Simulation summary

| Compound | Symmetry | Method | Remark | Intrinsic Seebeck coefficient along the a axis at room temperature [uV/K] | Intrinsic Seebeck coefficient along the a axis at 600 K [uV/K] | Intrinsic Seebeck coefficient along the a axis at 900 K [uV/K] | Intrinsic c-axis thermopower at room temperature [uV/K] | Intrinsic c-axis thermopower at 600 K [uV/K] | Intrinsic c-axis thermopower at 900 K [uV/K] |
|---|---|---|---|---|---|---|---|---|---|
| Mg2Ir5B2As | P4/mbm | r2SCAN + SOC | The undoped crystal's own electrons and holes change the coefficient by 10 μV/K or more up to 10²¹ per cm³ at 300 K, up to 10²¹ at 600 K and up to 10²¹ at 900 K, and the second set's often at heavier doping and lower temperature too. Those values, of which some even have their sign reversed, hang on the overlap, and on giving electrons and holes the same relaxation time. r2SCAN can close a real gap | -7 | -11 | -10 | -1 | -3 | -4 |